Sc$_2$BiTe (space group R3m, #160) by r²SCAN+rVV10 => Sc-3d N(E$_F$) per eV per Sc atom 0.83, Bi-6s N(E$_F$) per eV per Bi atom 0.002, Bi-6p N(E$_F$) per eV per Bi atom 0.043, Te-5s N(E$_F$) per eV per Te atom 0.003, Te-5p N(E$_F$) per eV per Te atom 0.036
La$_4$RuSe$_3$ (space group P2/c, #13) by r²SCAN+rVV10 => La-5d N(E$_F$) per eV per La atom 0.80, La-4f N(E$_F$) per eV per La atom 0.077, Ru-4d N(E$_F$) per eV per Ru atom 0.20, Se-4p N(E$_F$) per eV per Se atom 0.072
CaMgZnIn (space group F$\bar{4}$3m, #216) by DFT (r2SCAN) => Ca-3d N(E$_F$) per eV per Ca atom 0.26, Zn-3d N(E$_F$) per eV per Zn atom 0.004, In-5s N(E$_F$) per eV per In atom 0.019, In-5p N(E$_F$) per eV per In atom 0.39
NiCu4Au5 (space group P4/mmm) by DFT (r2SCAN) => Ni-3d N(E$_F$) per eV per Ni atom 0.98, Cu-3d N(E$_F$) per eV per Cu atom 0.096, Au-5d N(E$_F$) per eV per Au atom 0.096
Rb$_3$Bi$_2$As (space group C2/c, #15) by r²SCAN+rVV10 => Bi-6s N(E$_F$) per eV per Bi atom 0.036, Bi-6p N(E$_F$) per eV per Bi atom 0.67, As-4s N(E$_F$) per eV per As atom 0.038, As-4p N(E$_F$) per eV per As atom 0.51
Sc$_4$Ag$_2$ZnIn (space group R$\bar{3}$m, #166) by DFT (r2SCAN) => Sc-3d N(E$_F$) per eV per Sc atom 0.94, Ag-4d N(E$_F$) per eV per Ag atom 0.091, Zn-3d N(E$_F$) per eV per Zn atom 0.013, In-5s N(E$_F$) per eV per In atom 0.015, In-5p N(E$_F$) per eV per In atom 0.40
BaPdAuSn$_2$ (space group P4/nmm, #129) by DFT (r2SCAN) => Ba-5d N(E$_F$) per eV per Ba atom 0.56, Pd-4d N(E$_F$) per eV per Pd atom 0.24, Au-5d N(E$_F$) per eV per Au atom 0.12, Sn-5s N(E$_F$) per eV per Sn atom 0.052, Sn-5p N(E$_F$) per eV per Sn atom 0.59
La$_2$SbN (space group P4/nmm, #129) by r²SCAN+rVV10 => La-5d N(E$_F$) per eV per La atom 0.029, La-4f N(E$_F$) per eV per La atom 0.010, Sb-5s N(E$_F$) per eV per Sb atom 0.00, Sb-5p N(E$_F$) per eV per Sb atom 0.080, N-2p N(E$_F$) per eV per N atom 0.036
MnPd$_4$Zn$_5$ (space group P4/mmm, #123) by DFT (r2SCAN) => Mn-3d N(E$_F$) per eV per Mn atom 0.73, Pd-4d N(E$_F$) per eV per Pd atom 0.20, Zn-3d N(E$_F$) per eV per Zn atom 0.007
LaCuAu$_3$ (space group Cmcm, #63) by DFT (r2SCAN) => La-5d N(E$_F$) per eV per La atom 0.73, La-4f N(E$_F$) per eV per La atom 0.099, Cu-3d N(E$_F$) per eV per Cu atom 0.079, Au-5d N(E$_F$) per eV per Au atom 0.061
Ba$_{11}$Sr$_3$ (space group Immm, #71) by DFT (r2SCAN) => Ba-5d N(E$_F$) per eV per Ba atom 0.70, Sr-4d N(E$_F$) per eV per Sr atom 0.49
Rh13Ir3 (space group Amm2) by DFT (r2SCAN) => Rh-4d N(E$_F$) per eV per Rh atom 1.42, Ir-5d N(E$_F$) per eV per Ir atom 1.04